First-principles data

r2SCAN run on SiO2 (silica) [P6522] finished: hole effective mass in the ab plane = 13 m0, effective hole mass along the crystallographic c axis = 9.4 m0
r²SCAN+rVV10 run on C15H15N5O2 [P-1] finished: effective hole mass 10° away from the [1−1−1] direction = 2.5 m0, effective hole mass along a direction tilted 19° from the normal to the b–c plane = 13 m0, effective hole mass 15° away from the [01−1] direction = 26 m0
r²SCAN+rVV10 run on (NH4)2PaF7 (ammonium heptafluoroprotactinate) [P21/c] finished: hole eff. mass (b direction) = 4.6 m0, valence-band hole effective mass at an angle of 6° to a = 8.1 m0
r2SCAN run on PbFCl-type lanthanum oxychloride finished: hole effective mass in the ab plane = 1.8 m0, effective hole mass along the crystallographic c axis = 3.4 m0